Formula	Symmetry	System	Method	Remark	Result
ZnFePO5	P-1	Sb substituting for P, 1 in 4	HSE06	-	computed HOMO-LUMO gap 3.435 eV; net μ$_{spin}$ per cell 0.000 μ_B; largest local magnetic moment (spin contribution) 4.124 μ_B
In$_5$Al$_2$P$_4$Sb$_3$	Cm	-	HSE06	-	computed HOMO-LUMO gap 0.154 eV
Sn$_3$PtS$_4$Se$_4$	Pm	neutral $\mathrm{V_{Sn}}$ (next to 2 S and 4 Se), simulation box of 24 atoms	DD-r2SCANH	-	computed HOMO-LUMO gap 0.104 eV
Al$_7$P$_3$As$_3$Sb	Imm2	neutral $\mathrm{V_{As}}$ (site 3 of 3), simulation box of 28 atoms	optB88-vdW	-	computed HOMO-LUMO gap 0.000 eV
CaGeTe$_2$	Pm	$\mathrm{Al_{Ge}}$, sublattice concentration 1/8	PBEsol0	doubtful: the moment doesn't fit the electron count, so bands are partly filled on this k-mesh	computed HOMO-LUMO gap 0.000 eV; net μ$_{spin}$ per cell 0.750 μ_B; largest local magnetic moment (spin contribution) 0.210 μ_B
HfZrSSe$_3$	P3m1	$\mathrm{Sb_{S}}$ (next to 3 Zr), sublattice concentration 1/6	HSE06+D3(BJ)	-	computed HOMO-LUMO gap 0.000 eV
CaV$_2$O$_5$	Pmmn	-	GW (G₀W₀@r2SCAN)	-	computed HOMO-LUMO gap 2.690 eV
ordered Ga$_{0.375}$Al$_{0.625}$As	Pm	neutral $\mathrm{V_{As}}$ (site 8 of 8), simulation box of 32 atoms	PBEsol	-	computed HOMO-LUMO gap 0.000 eV
Lu$_2$MnSe$_4$	I4$_1$/amd	$\mathrm{Ti_{Lu}}$, sublattice concentration 1/8	vdW-DF	-	computed HOMO-LUMO gap 0.129 eV
Rb$_3$BiF$_6$	R3	neutral $\mathrm{O_{i}}$, simulation box of 30 atoms	DSH	-	computed HOMO-LUMO gap 4.605 eV; net μ$_{spin}$ per cell 2 μ_B; largest local magnetic moment (spin contribution) 1.327 μ_B
TiAl$_2$Cl$_8$	C2/c	-	HSE06+D3(BJ)	-	computed HOMO-LUMO gap 2.931 eV; largest local magnetic moment (spin contribution) 1.659 μ_B
InGaZnO4	R3m	Se substituting for Ga, 1 in 4	vdW-DF-C09	-	computed HOMO-LUMO gap 0.236 eV